First-principles data

formula & space group & method & result \\
\hline
Ag2AuAsSe4 & I-4 & r²SCAN+rVV10 & ΔE_hull 124 meV/atom; cohesive energy 3.01 eV atom⁻¹; electronic density of states at the Fermi level N(EF) 0.015 per eV per atom; γ_bare 0.32 mJ/(mol K²); ρ 6.54 g/cc; formation energy with SOC 0.001 eV atom⁻¹ \\
ScRuIr₂B & P4/mmm, tetragonal & r2SCAN & ΔE_hull 87 meV/atom; cohesive energy 6.81 eV atom⁻¹; electronic density of states at the Fermi level N(EF) 0.27 per eV per atom; γ_bare 3.25 mJ/(mol K²); ρ 13.01 g/cc; formation energy with SOC -0.640 eV atom⁻¹ \\
Y3PtAl3Ge2 & P-62m & r2SCAN & ΔE_hull 0.0 meV/atom; cohesive energy 5.05 eV atom⁻¹; electronic density of states at the Fermi level N(EF) 0.44 per eV per atom; γ_bare 9.45 mJ/(mol K²); ρ 6.42 g/cc; formation energy with SOC -0.981 eV atom⁻¹ \\
Sc₄Mn₂In₃C₃ & C2/c, monoclinic & r2SCAN & ΔE_hull 14 meV/atom; cohesive energy 4.87 eV atom⁻¹; electronic density of states at the Fermi level N(EF) 0.12 per eV per atom; γ_bare 3.5 mJ/(mol K²); ρ 5.60 g/cc \\